Calculated properties

crystal & method & remark & result \\
\hline
Ni(111) [Fm-3m] on a Be(10-11) [P6_3/mmc] substrate & r2SCAN+rVV10 & - & work of interfacial separation 4.74 J m⁻²; closest atomic contact across the interface 2.07 Å; work function difference (film minus the substrate) -0.234 eV \\
C2/m NbSb2(10-1) on Pm-3m NbRh3(111) & r2SCAN+rVV10 & - & work of interfacial separation 2.60 J m⁻²; closest atomic contact across the interface 2.55 Å; work function difference (film minus the substrate) -0.223 eV \\
Ag2SiS3(001) [P2_1/c] on a Ba2SnO4(001) [I4/mmm] substrate & r2SCAN+rVV10 & - & work of interfacial separation 0.61 J m⁻²; closest atomic contact across the interface 2.12 Å; potential step due to the interface dipole 1.50 eV \\
GaP(110) [F-43m] on a LaTaO4(100) [P2_1/c] substrate & r2SCAN+rVV10 & - & work of interfacial separation 0.997 J m⁻²; closest atomic contact across the interface 1.98 Å; potential step due to the interface dipole 1.93 eV \\
Mo(110)/fluorite-structured SrF2(111) stack & r2SCAN+rVV10 & this method failed a lab check: a work of adhesion's change between two substrates & work of separation (WoS) 0.59 J m⁻²; interfacial work of adhesion (bounded above by 2γ of the metal) 0.59 J m⁻²; contact angle 146 ° \\
Ag(100) [Fm-3m] on a NaCl(100) [Fm-3m] substrate & r2SCAN+rVV10 & this method failed a lab check: work of separation & work of interfacial separation 0.383 J m⁻² \\
Ni2Ge(001) [Pnma] on an YGa2(0001) [P6/mmm] substrate & r2SCAN+rVV10 & - & work of interfacial separation 3.59 J m⁻²; closest atomic contact across the interface 2.69 Å; work function difference (film minus the substrate) 0.98 eV \\
AgCu2PS4(010) [Pmn2_1] on a KYS2(10-14) [R-3m] substrate & r2SCAN+rVV10 & - & work of interfacial separation 0.432 J m⁻²; closest atomic contact across the interface 2.18 Å; potential step due to the interface dipole 0.691 eV \\
Li2ZrF6(10-10) [P-31m] on an AgTaF6(102) [P4_2/mcm] substrate & r2SCAN+rVV10 & - & work of interfacial separation 0.390 J m⁻²; closest atomic contact across the interface 2.02 Å; potential step due to the interface dipole -0.936 eV \\
Pt(111) [Fm-3m] on a Cu2SnTe3(101) [Imm2] substrate & r2SCAN+rVV10 & - & work of interfacial separation 2.22 J m⁻²; closest atomic contact across the interface 2.57 Å; work function difference (film minus the substrate) 1.39 eV \\
PtCoO2(01-12) [R-3m] on a BaMoO3(100) [Pm-3m] substrate, lattice match 4 & r2SCAN+rVV10 & - & work of interfacial separation 1.66 J m⁻²; closest atomic contact across the interface 2.04 Å; work function difference (film minus the substrate) 1.93 eV \\
CdS(100) [F-43m] on a SrZrO3(010) [Pnma] substrate, lattice match 2 & r2SCAN+rVV10 & - & work of interfacial separation 1.08 J m⁻²; closest atomic contact across the interface 2.17 Å; potential step due to the interface dipole 0.115 eV \\
Zn(0001) on AlN(10−10) (wurtzite structure) & r2SCAN+rVV10 & this method failed its lab check & work of separation (WoS) 1.34 J m⁻²; interfacial work of adhesion (bounded above by 2γ of the metal) 1.15 J m⁻²; contact angle 0 ° \\
Fm-3m Ag(111) on Cmc21 K2Se3(110) & r2SCAN+rVV10 & this method failed a lab check: work of separation & work of interfacial separation 0.56 J m⁻² \\
Mo2N(001) [I4_1/amd] on a LuNiSb(110) [F-43m] substrate & r2SCAN+rVV10 & this method failed a lab check: work of separation & work of interfacial separation 2.45 J m⁻² \\
FeSi2(010) [Cmce] on a CdAs2(100) [I4_122] substrate & r2SCAN+rVV10 & - & work of interfacial separation 1.59 J m⁻²; closest atomic contact across the interface 2.27 Å; potential step due to the interface dipole 0.421 eV \\
Ru4Si3(001) [Pnma] on a ScAl3(100) [Pm-3m] substrate & r2SCAN+rVV10 & - & work of interfacial separation 3.54 J m⁻²; closest atomic contact across the interface 2.41 Å; work function difference (film minus the substrate) 0.890 eV \\
Rh(110) [Fm-3m] on a Nb21S8(110) [I4/m] substrate & r2SCAN+rVV10 & - & work of interfacial separation 5.76 J m⁻²; closest atomic contact across the interface 2.42 Å; work function difference (film minus the substrate) 0.785 eV \\
Ca3PN(110) [Pm-3m] on a MoS2(0001) [P6_3/mmc] substrate & r2SCAN+rVV10 & - & work of interfacial separation 0.69 J m⁻²; closest atomic contact across the interface 2.85 Å \\
SrSe(100) [Fm-3m] on a RbH(100) [Fm-3m] substrate & r2SCAN+rVV10 & - & work of interfacial separation 0.246 J m⁻²; closest atomic contact across the interface 2.69 Å; potential step due to the interface dipole 1.08 eV \\
Ru(0001) [P6_3/mmc] on a CdCl2(0001) [R-3m] substrate, lattice match 2 & r2SCAN+rVV10 & this method failed a lab check: work of separation & work of interfacial separation 0.728 J m⁻² \\
GaSb(110) [F-43m] on an AgAlTe2(110) [I-42d] substrate & r2SCAN+rVV10 & - & work of separation (WoS) 1.02 J m⁻²; minimum atom–atom separation across the interface 2.65 Å; interface dipole barrier -0.06 eV \\
TbZn(110) [Pm-3m] on a LaS(100) [Fm-3m] substrate & r2SCAN+rVV10 & - & work of interfacial separation 1.20 J m⁻²; closest atomic contact across the interface 2.73 Å; work function difference (film minus the substrate) 1.64 eV \\
LaSn3(100) [Pm-3m] on an AuBr(001) [P4_2/ncm] substrate & r2SCAN+rVV10 & this method failed a lab check: work of separation & work of interfacial separation 1.17 J m⁻² \\
Au(111)/ZrO2(−111) (baddeleyite type) stack & r2SCAN+rVV10 & this method failed a lab check: a work of adhesion's change between two substrates & work of separation (WoS) 0.76 J m⁻²; interfacial work of adhesion (bounded above by 2γ of the metal) 0.76 J m⁻²; contact angle 112 ° \\
Hf(0001) [P6_3/mmc] on a Cu2ZnSiTe4(103) [I-42m] substrate, lattice match 3 & r2SCAN+rVV10 & this method failed a lab check: work of separation & work of interfacial separation 2.54 J m⁻² \\
ZnSe(110) [F-43m] on a ZnGeP2(101) [I-42d] substrate & r2SCAN+rVV10 & - & work of interfacial separation 0.70 J m⁻²; closest atomic contact across the interface 2.28 Å; potential step due to the interface dipole 0.24 eV \\
Hf2Te(001) [C2/m] on a Sr3Ti2O7(001) [I4/mmm] substrate & r2SCAN+rVV10 & this method failed a lab check: work of separation & work of interfacial separation 1.27 J m⁻² \\
KMgF3(100) [Pm-3m] on a BaTiO3(100) [P4mm] substrate, lattice match 3 & r2SCAN+rVV10 & - & work of interfacial separation 0.826 J m⁻²; closest atomic contact across the interface 2.11 Å; potential step due to the interface dipole -0.521 eV \\
R-3 MgTiO3(0001) on F-43m AlSb(111)B & r2SCAN+rVV10 & - & work of interfacial separation 1.51 J m⁻²; closest atomic contact across the interface 1.81 Å; potential step due to the interface dipole -2.46 eV \\
P41212 TeO2(100) on R-3c InBO3(10-14) & r2SCAN+rVV10 & - & work of interfacial separation 0.756 J m⁻²; closest atomic contact across the interface 2.17 Å; potential step due to the interface dipole -1.20 eV \\
Ca2SnO4(010) [Pbam] on a NaLuS2(0001) [R-3m] substrate & r2SCAN+rVV10 & - & work of interfacial separation 1.19 J m⁻²; closest atomic contact across the interface 2.25 Å; potential step due to the interface dipole 1.55 eV \\